DFT results

| Crystal | Space group | Method | Interband part of Im ε(ω) at a photon energy of 3 eV | Interband part of Im ε(ω) at a photon energy of 5 eV |
|---|---|---|---|---|
| Ba2SrCaCu | P4/mmm | DFT (r2SCAN) | 4.9 | 1.9 |